Bi2CoTi6 [P-62m, no. 189] by DFT (r2SCAN) => plasma frequency 0.91 eV, rms Fermi velocity 1.10 ×10⁵ m/s, resistivity times mean free path 71.6 ×10⁻¹⁶ Ω m², lowest plasma frequency 0.73 eV, highest plasma frequency 1.19 eV, resistivity times mean free path along best axis 44.2 ×10⁻¹⁶ Ω m²
SnCdSSe [P-6m2, no. 187] by DFT (r2SCAN) => volume 24 Å³ per atom
UNaIBr4 [C2/m, no. 12] by hybrid DFT (HSE06) => sizes of the largest moments within atomic spheres (U) 1.94 μB
BaZnF4 [Cmc21], interstitial H, in the growth that favours it most by r²SCAN with HSE06 band edges => formation energy with Fermi level in mid gap 0.73 eV
marcasite-type RuSb2 [Pnnm], electrons by HSE06 + spin-orbit coupling => Seebeck coefficient at 300 K (doping 1e+18 per cm³) -507 μV/K, Seebeck coefficient at 300 K (doping 1e+19 per cm³) -311 μV/K, Seebeck coefficient at 300 K (doping 1e+20 per cm³) -134 μV/K, Seebeck coefficient at 300 K (doping 1e+21 per cm³) -36 μV/K
Pd6NiCr2 [Fmmm, no. 69] by r²SCAN + spin-orbit coupling => orbital moments (spins along b, Ni) 0.046 μB
SrPt3In3 [Pmmn] by DFT (r2SCAN) => interband ε2 (3 eV) 7.7, interband ε2 (5 eV) 5.9
Tl2CaMgCl6 [C2/m] by r²SCAN+rVV10 => electron density of states mass 0.52 m_e, effective density of conduction states at 300 K 9.3e+18 per cm³, distance to the next conduction band 1.13 eV, hole mass 2.6 m_e, hole density of states mass 6.3 m_e, effective density of valence states at 300 K 4e+20 per cm³
GaCuRuMg [Pmmm, no. 47] by DFT (r2SCAN) => volume 14 Å³ per atom
alpha-ThP2O7, (210) slab, terminated by half a layer of ThO, with O beneath by DFT (r2SCAN) => surface energy 1.0 J/m²
ZnTiVP3O12 [Cc, no. 9] by r²SCAN+U => gap slope with pressure -9.5 meV/GPa, calculated gap slope with log volume 1.39 eV, calculated least direct gap slope with log volume 1.39 eV, log moment slope with log volume 0.08, hydrostatic bulk modulus 145 GPa
KNiAsO4·H2O [Pmn2_1, no. 31] by r²SCAN+U => quadrupole coupling size (Ni) 4.60 MHz, highest NQR line (Ni) 2.30 MHz, field gradient Vzz (H) 3.58 ×10²¹ V/m², field gradient's asymmetry (H) 0.07, quadrupole coupling size (H) 0.248 MHz, highest NQR line (H) 0.190 MHz